Simulation summary

Formula  Symmetry  Case  Method  Remark  Result
MgCdTe2  I-42d  electrons  r2SCAN with spin–orbit coupling  -  thermopower at 600 K for a doping level of 1e+18 cm⁻³ -353 μV/K; thermopower at 600 K for a doping level of 1e+19 cm⁻³ -170 μV/K; thermopower at 600 K for a doping level of 1e+20 cm⁻³ -54 μV/K
ordered Ba0.5Sr0.5ZrO3  Amm2, no. 38  -  DFT (PBEsol)  -  cell parameter a 8.309 angstrom; b-axis lattice constant 5.877 angstrom; unit cell dimension c 5.894 angstrom; density ρ 5.808 g/cm^3; mean NN distance 2.208 angstrom
Al4RuLaGe2  P4/mmm, no. 123  -  DFT (r2SCAN)  -  mean imaginary part of the interband dielectric function from 800 to 2500 nm 36
(110)-oriented MoW5 surface  C2/m, no. 12  9.0-Å-thick slab  hybrid DFT (HSE06)  -  density of states N(E) averaged over approximately EF ± 0.2 eV 0.471 states/eV per atom
MgPbSi2Sb4  I-4  -  DFT (r2SCAN)  doubtful: it relaxed to a cell whose proportions differ from the given one's by over 8%  density of states N(E) averaged over approximately EF ± 0.2 eV 0.119 states/eV per atom
Ag2SiSeTe2  Cmc21, no. 36  -  hybrid DFT (HSE06)  -  calculated bandgap energy 1.1 eV
ZnMg2P2  P3m1, no. 156  -  r2SCAN with spin–orbit coupling  -  σa/τ (undoped, 900 K) 0.0030 ×10¹⁸ per Ω m s; undoped electrical conductivity over relaxation time along the c axis at 900 K 0.0029 ×10¹⁸ per Ω m s
NiFeSrAs2  I-4m2, no. 119  -  DFT (r2SCAN)  -  net magnetic moment μ 0.0 μB per atom
InVRu2  P4/mmm, no. 123  -  DFT (r2SCAN)  -  Ru 4d orbital occupancy per atom 7.4; barycentre of the filled part of the Ru 4d band referenced to the Fermi energy -2.98 eV; V 3d orbital occupancy per atom 3.7; barycentre of the filled part of the V 3d band referenced to the Fermi energy -3.08 eV; In 5s orbital occupancy per atom 1.0; barycentre of the filled part of the In 5s band referenced to the Fermi energy -7.20 eV
CuBaSeF  P4/nmm, no. 129  -  DFT (r2SCAN)  -  F 2p orbital occupancy per atom 5.7; DOS-weighted average of E − E_VBM over occupied F 2p states -5.67 eV
ordered Mg0.125Cd0.875O  P3m1, no. 156  -  DFT (r2SCAN)  -  highest phonon frequency ω_max 543 cm^-1; frequency of the highest longitudinal optical (LO) mode at the Γ point 532 cm^-1; mean vibrational frequency 273 cm^-1; Debye temp. (from avg. phonon frequency) 523 K; width of the widest forbidden frequency range between phonon bands 67 cm^-1; phonon zero-point energy EZP 50.7 meV per atom
Mo3TlTe3  P63/m, no. 176  -  HSE06, intrinsic part, bands filled at 300 K  -  HSE06 SHC 6 ħ/e S/cm
YFI2  P63/mmc, no. 194  -  rVV10  -  mean atomic volume 28 Å³/atom
α-quartz silica  P3221, no. 154  sulfur-for-oxygen substitution neighboring a vacancy on the oxygen sublattice  DFT (r2SCAN)  S_O–v_O(+2) has rearranged away from the named sites; S_O–v_O(+2) may not be converged  transition level ε(0/+2) measured from the VBM 1.80 eV
Er3Cu3Sb4  I-43d  -  DFT (r2SCAN)  4f levels left out  E above hull 0.0 meV per atom; density ρ 9.17 g/cm^3; DFT+SOC formation energy -0.802 eV per atom
GdTmAg2Te4  Cmm2  -  r2SCAN+rVV10  4f levels left out  E above hull 1 meV per atom; density ρ 7.52 g/cm^3; net moment μ_net not counting the thulium 4f electrons 0.00 μB per formula unit